First-principles data

hafnium triselenide (001) on Si3Ge (112) [diamond structure (110)]
functional: r²SCAN+rVV10
work of separation: 1.62 J/m²
shortest distance across: 2.23 Å
interface dipole: 0.11 eV

Ga4P2AsSb [#115]
functional: PBEsol
lowest optical phonon at the zone centre (negative if imaginary): 53.92 cm⁻¹
mean lattice thermal conductivity at 300 K: 22.61 W/(m K)
lattice thermal conductivity across the c axis at 300 K: 24.81 W/(m K)
lattice thermal conductivity along the c axis at 300 K: 18.21 W/(m K)
mean lattice thermal conductivity at 300 K with a single isotope of each element: 23.13 W/(m K)

Cu2Al2TeSe3 [#5], at a temperature of 600 K
functional: r2SCAN
lattice thermal conductivity within one 100 nm grain (a): 1.5 W/(m K)
lattice thermal conductivity within one 100 nm grain (b): 1.5 W/(m K)
lattice thermal conductivity within one 100 nm grain (c): 1.4 W/(m K)

Hf2Zr3P2Te4 (0001) surface [#166], terminated by Te over Hf
functional: r²SCAN+rVV10
outer atoms move out from slab middle (Te): 0.00 Å

BaAg2CuV2O8 (001) surface [#2], terminated by half a plane of Cu over O, O, Ag, O, V, O and Ba, from the bulk band edges
functional: HSE06
surface ionization energy: 6.6 eV

TiTaGe [I4/mmm], Nb substituting for Ta, 1 in 10
functional: r2SCAN
lattice constant a: 3.792 Å
lattice constant c: 14.20 Å
mean distance from the doped site to its 12 nearest neighbours: 2.856 Å
change in volume per atom: -0.029 %

amorphous B58Si42 oxynitride with 7% N
functional: r²SCAN+rVV10
remark: a learned potential made the glass; the cells have voids
longitudinal speed of sound: 5.03 km/s
transverse speed of sound: 2.90 km/s

ScAuCuGa [#216], Pd_Cu defect, 1 out of 8
functional: PBEsol
density of states within about 0.4 eV of the Fermi level: 0.386 states/eV per atom

La3PtCu [#12]
functional: r2SCAN
nearest neighbours (Cu–Cu): 2.50 Å
nearest neighbours (La–Pt): 2.91 Å
nearest neighbours (La–Cu): 2.95 Å

CuAu-ordered GaAlN2, at a temperature of 300 K
functional: r2SCAN
lattice thermal conductivity: 140 W/(m K)
isotopically pure lattice thermal conductivity: 150 W/(m K)
lattice thermal conductivity in 100 nm grains: 46 W/(m K)
lattice thermal diffusivity: 58 mm²/s
isochoric heat capacity: 2.48 MJ/(m³ K)
heat capacity weighted anharmonic linewidth percent of frequency: 0.33

CsLu2F7 [#65]
functional: r2SCAN
energy above hull: 0.0 meV/atom
cohesive energy: 5.69 eV/atom
density: 6.07 g/cm³

Ra2SrSe3 [#164], V_Sr defect, growth conditions giving the lowest defect formation energy
functional: r²SCAN+rVV10 with HSE06 band edges
formation energy with Fermi level at valence band top (charge +2): 1.75 eV
formation energy with Fermi level at valence band top (charge -1): 3.40 eV
formation energy with Fermi level at valence band top (charge -2): 4.50 eV

Pt8InGa2 [#12]
functional: r2SCAN
quadrupole coupling size (Ga): 22.0 MHz
highest NQR line (Ga): 11.9 MHz

MgPd2PtB [#123]
functional: r2SCAN
highest NQR line (Pd): 11.0 MHz
field gradient Vzz (B): -0.56 ×10²¹ V/m²
field gradient's asymmetry (B): 0.00
quadrupole coupling size (B): 0.554 MHz
highest NQR line (B): 0.277 MHz

VNi9Si2 [P4/mmm]
functional: r2SCAN
magnetisation: 0.019 T
spin polarisation at Fermi level: 31 %

Y3Ga7 [#65]
functional: PBEsol
calculated band gap: 0.0 eV